Simulation summary

Within r2SCAN+rVV10 with HSE06 band edges, a film of hexagonal Si3N4(10-10) on cubic PbS(100) is found to have a valence offset (film less substrate) of -2.36 eV.
RbBS3 (P21/c) was studied in HSE06 hybrid DFT, where its calculated band gap equals 3.5 eV.
ZnNiP4O12 (C2/c) was studied in r2SCAN+U, where its distance to the next valence band of its spin equals 0.02 eV.
Within r2SCAN meta-GGA, Ag3CdCl6 (P21/c) is found to have an energy of formation of -0.8 eV per atom.
Within r2SCAN+rVV10, C10H17Br2N3 (P21) is found to have an elastic constant (C11) of 31.6 GPa, an elastic constant (C12) of 7.6 GPa, an elastic constant (C13) of 6.6 GPa, an elastic constant (C22) of 20.6 GPa, an elastic constant (C23) of 7.5 GPa and an elastic constant (C33) of 20.8 GPa.
Within r2SCAN with HSE06 band edges, the point defect In_{Sr} in SrIn2O4 (Pnma) (in the growth limit that most favours this defect) (remark: further charges may be stable) is found to have a formation energy with Fermi level in mid gap of 0.09 eV.
Within r2SCAN+U, lindgrenite (Cu3Mo2O8(OH)2) is found to have a nearest neighbours (O–H) of 0.98 Å, a nearest neighbours (Mo–O) of 1.75 Å and a nearest neighbours (Cu–O) of 1.93 Å.
Within r2SCAN+rVV10, Ta2CO7 (P-1) is found to have an energy of formation of -2.6 eV per atom.
Within r2SCAN meta-GGA, YGa6 (P4/nbm) is found to have a plasma frequency of 4.68 eV, a rms Fermi velocity of 10.9 ×10⁵ m/s, a resistivity times mean free path of 26.3 ×10⁻¹⁶ Ω m², a lowest plasma frequency of 2.93 eV, a highest plasma frequency of 5.34 eV and a resistivity times mean free path along best axis of 21.0 ×10⁻¹⁶ Ω m².
LiBiZnF6 (P-31c) was studied in r2SCAN meta-GGA, where its electron density of states mass equals 0.75 m_e, its effective density of conduction states at 300 K equals 1.6e+19 per cm³, its distance to the next conduction band equals 0.84 eV, its hole mass equals 1.3 m_e, its hole density of states mass equals 2.1 m_e and its effective density of valence states at 300 K equals 7.4e+19 per cm³.
MgNb2O4 (Pbcm) was studied in r2SCAN meta-GGA, where its field gradient Vzz (Mg) equals 1.20 ×10²¹ V/m², its field gradient's asymmetry (Mg) equals 0.68, its quadrupole coupling size (Mg) equals 5.77 MHz and its highest NQR line (Mg) equals 1.61 MHz.
LaYS2F2 (P4mm) was studied in HSE06 hybrid DFT, where its calculated least direct gap equals 2.26 eV and its calculated band gap with spin-orbit coupling equals 2.21 eV.
Ca2Zn3 (Immm) was studied in r2SCAN meta-GGA, where its elastic constant (C44) equals 26.4 GPa, its elastic constant (C55) equals 15.2 GPa and its elastic constant (C66) equals 46.4 GPa.
Within r2SCAN meta-GGA, interstitial H next to interstitial O in α-quartz SiO2 (P3221) is found to have a transition level above valence band (+1/0) of 1.23 eV and a transition level above valence band (0/-1) of 2.01 eV.
Within r2SCAN meta-GGA, Hf2RhPt5 (Pbam) is found to have a states at the Fermi level per eV per atom of its element (Hf 5d) of 0.082, a states at the Fermi level per eV per atom of its element (Rh 4d) of 0.89 and a states at the Fermi level per eV per atom of its element (Pt 5d) of 0.45.
Within r2SCAN+rVV10 shifted to the HSE06 gap, C20H14CdN16S2 (P-1) is found to have a refractive index at long wavelengths of 1.85, an electronic permittivity of 3.42, a refractive index at 589 nm of 1.90, a birefringence at long wavelengths of 0.351, a birefringence at 589 nm of 0.388 and a Abbe number of 22.
the junction between Ga0.875In0.125As and Ga0.75In0.25As, (001) orientation, at the in-plane lattice constant of GaAs was studied in HSE06+SOC, where its electron barrier from the first layer into the second equals -0.092 eV, its hole barrier from the first layer into the second equals -0.048 eV, its calculated first layer's gap equals 1.089 eV and its calculated second layer's gap equals 0.950 eV.
SrNi3Zn2 (P6/mmm) was studied in r2SCAN meta-GGA (remark: metallic, and in good metals electrons carry most of the heat), where its bulk over shear modulus equals 1.96, its longitudinal sound speed equals 4.98 km/s, its transverse sound speed equals 2.74 km/s, its mean sound speed equals 3.06 km/s, its Debye temperature equals 366 K and its minimum lattice thermal conductivity equals 0.94 W/(m K).
PbTe (P63/mmc) was studied in r2SCAN+rVV10, where its energy above hull equals 110 meV/atom, its cohesive energy equals 3.18 eV/atom, its density equals 8.08 g/cm³ and its formation energy with spin-orbit coupling equals -0.299 eV/atom. Measurements on PbTe (Fm-3m) find a cohesive energy of 465 kJ/mol, or 2.41 eV per atom (heats of formation), a density of 8.16 g/cm³ (300 K) and a formation enthalpy of -70.3 kJ/mol, or -0.364 eV/atom.
Within r2SCAN+rVV10, amorphous Hf56Ta34Ba10 oxide (remark: a learned potential made the glass) is found to have a density of 8.49 g/cm³.
MgZrN2 (I41/amd) was studied in r2SCAN meta-GGA, where its electron Frohlich coupling equals 0.797, its electron polaron binding equals 65 meV, its electron polaron mass equals 0.34 m_e, its hole Frohlich coupling equals 1.13, its hole polaron binding equals 93 meV and its hole polaron mass equals 0.83 m_e.
SrIr3Ge7 (R-3c) was studied in r2SCAN meta-GGA, where its reflectance (450 nm) equals 48 %, its reflectance (550 nm) equals 48 %, its reflectance (633 nm) equals 49 % and its reflectance (650 nm) equals 48 %.
Within r2SCAN meta-GGA, CdZn2O3 (Cc) (remark: signs depend on the cell's orientation) is found to have a piezoelectric stress coefficient (e11) of -0.76 C/m², a piezoelectric stress coefficient (e12) of 0.82 C/m², a piezoelectric stress coefficient (e13) of -0.01 C/m², a piezoelectric stress coefficient (e15) of -0.50 C/m², a piezoelectric stress coefficient (e24) of -0.50 C/m² and a piezoelectric stress coefficient (e26) of 0.75 C/m².
GeSi2H (P-3m1) was studied in r2SCAN+rVV10, where its calculated band gap equals 0.8 eV.